{"formula": "NiCl2·6H2O", "sg": "C2/m", "xc": "HSE", "maximum magnitude of the atomic-sphere moment μ(Ni) [Bohr magnetons]": 1.72}
{"formula": "C32H30N2O8", "sg": "P1, triclinic", "xc": "r²SCAN+rVV10", "calculated lowest direct bandgap [eV]": 2.08}
{"formula": "Y5Co2Si", "sg": "I4/mcm, tetragonal", "xc": "r²SCAN", "stiffness coefficient c11 [GPa]": 107, "stiffness coefficient c12 [GPa]": 40.0, "stiffness coefficient c13 [GPa]": 53.0, "stiffness coefficient c33 [GPa]": 71.3, "stiffness coefficient c44 [GPa]": 40.7, "stiffness coefficient c66 [GPa]": 29.5}
{"formula": "Ba8AgGa2", "sg": "C2/m", "xc": "r²SCAN", "Weiss temperature [K]": -2.4}
{"formula": "C9H11ClN4", "sg": "P-1", "xc": "r²SCAN+rVV10", "electric field gradient Vzz at Cl [×10²¹ V/m²]": 34.5, "EFG asymmetry (Cl)": 0.21, "unsigned quadrupole coupling constant (QCC) of Cl [MHz]": 68.2, "highest NQR transition frequency for Cl [MHz]": 34.3}
{"formula": "Pd (100)/BeAl2O4 (100) interface", "xc": "r²SCAN+rVV10 with HSE06 band edges", "remark": "this method failed a lab check: a barrier's change between two metals on one substrate", "Schottky barrier Φn [eV]": 5.82, "Schottky barrier Φp [eV]": 2.59}
{"formula": "LuAgSn", "sg": "P-62m, hexagonal", "xc": "r²SCAN", "n(Lu 5d) per atom summed over filled states": 2.2, "Lu 5d-band center vs. EF (occupied states) [eV]": -2.68, "n(Lu 4f) per atom summed over filled states": 14, "Lu 4f-band center vs. EF (occupied states) [eV]": -5.73, "n(Ag 4d) per atom summed over filled states": 9.8, "Ag 4d-band center vs. EF (occupied states) [eV]": -5.42}
{"formula": "Zr3Ag4Zn2", "sg": "Cccm, orthorhombic", "xc": "r²SCAN", "g(EF) [per eV per atom]": 0.33}
{"formula": "Ni8Si2Sb", "sg": "C2/m, monoclinic", "xc": "r²SCAN", "ε1 at 633 nm": -1.7, "imaginary part of the dielectric function at 633 nm": 18}
{"formula": "Sc5Mg2RuIr2", "sg": "P4/mbm, tetragonal", "xc": "r²SCAN", "enthalpy of formation [eV per atom]": -0.55}
{"formula": "CaY3Sc4Te8", "sg": "R-3m", "xc": "r²SCAN", "rigidity modulus [GPa]": 29, "Young modulus [GPa]": 76}
{"formula": "SrAuAl2Ge", "sg": "I4mm, tetragonal", "case": "keeping the SrAuIn2Ge lattice", "xc": "BEEF-vdW", "N(E) within ~0.2 eV of EF [states/eV per atom]": 0.346}
{"formula": "Rh (111)/single-layer WSi2N4 contact", "xc": "r²SCAN+rVV10", "work per unit area to rigidly separate the interface [J/m²]": 0.541, "interface distance d [Å]": 3.07, "work function Φ of the contact [eV]": 5.27, "shift of the vacuum level caused by the 2D overlayer [eV]": -1.04}
{"formula": "Sc3TiNi8", "sg": "R3m", "xc": "r²SCAN", "ρλ figure of merit along the worst transport axis [×10⁻¹⁶ Ω m²]": 20.2}
{"formula": "NaPt5Ge2", "sg": "Immm, orthorhombic", "xc": "r²SCAN", "electric field gradient Vzz at Na [×10²¹ V/m²]": 0.65, "EFG asymmetry (Na)": 0.29, "unsigned quadrupole coupling constant (QCC) of Na [MHz]": 1.63, "highest NQR transition frequency for Na [MHz]": 0.828, "electric field gradient Vzz at Ge [×10²¹ V/m²]": 10.2, "EFG asymmetry (Ge)": 0.73}
{"formula": "Nb4Mn2In5", "sg": "P2/m, monoclinic", "xc": "r²SCAN", "stiffness coefficient c46 [GPa]": 4.4}
{"formula": "BaSrAuSb", "sg": "F-43m, cubic", "xc": "r²SCAN+rVV10 and r²SCAN", "electron polaron coupling constant α": 0.349, "electron polaron binding energy Ep [meV]": 5.6, "polaron effective mass m*p (electron) [mₑ]": 0.19, "hole Fröhlich parameter αh": 0.405, "stabilisation energy of the hole polaron [meV]": 6.5}
{"formula": "C-type lutetium oxide", "case": "lutetium vacancy migration, ion charge: 3, path: the easiest", "xc": "r²SCAN on a learned potential's paths", "diffusion energy barrier [eV]": 2.46}
{"formula": "ZnF2 (110)/AlN (10-10) heterointerface", "xc": "r²SCAN+rVV10 with HSE06 band edges", "valence band offset (ZnF2 relative to AlN) [eV]": -2.26, "conduction band offset (ZnF2 relative to AlN) [eV]": -1.75}
{"formula": "V4CuAlC2", "sg": "P-6m2", "xc": "r²SCAN", "volume [Å³/atom]": 11.6}
{"formula": "Sc6SiS4", "sg": "Cmcm, orthorhombic", "xc": "r²SCAN+rVV10", "ρ_calc [g/cm3]": 3.48, "formation energy with respect to competing phases [meV/atom]": 19, "cohesive energy [eV per atom]": 5.61, "density of states at the Fermi level [per eV per atom]": 0.56}
{"formula": "YCo3Sn2", "sg": "P6/mmm", "xc": "r²SCAN", "ε1 at 633 nm": 1.2, "imaginary part of the dielectric function at 633 nm": 18}
{"formula": "Zr2Sn5Te2", "sg": "I4/mmm, tetragonal", "xc": "r²SCAN", "enthalpy of formation [eV per atom]": -0.35}
{"formula": "CaGeTe2", "sg": "Pm, monoclinic", "xc": "r²SCAN+rVV10 and r²SCAN", "remark": "signs depend on the cell's orientation", "piezoelectric modulus e31 [C/m²]": 0.15, "piezoelectric modulus e32 [C/m²]": 0.30, "piezoelectric modulus e33 [C/m²]": 0.26, "piezoelectric modulus e35 [C/m²]": -0.04}